[GGA-PBE] YScAl4N6 (space group Cm, No. 8): volume of the unit cell = 245.1 Å³, number of atoms in the cell = 24
[rVV10] ZrWS2Te2 (space group P3m1, No. 156): unit cell volume = 147.1 Å³, number of formula units Z = 1, volume per atom = 24.51 Å³
[r²SCAN+rVV10] NaLaSiSe4 (space group I-4): cell volume V (14 atoms) = 363.9 Å³, volume per atom = 25.99 Å³
[r²SCAN+D3(BJ)] C14H4S12 (space group P-1): unit-cell volume = 454.3 Å³, number of formula units Z = 1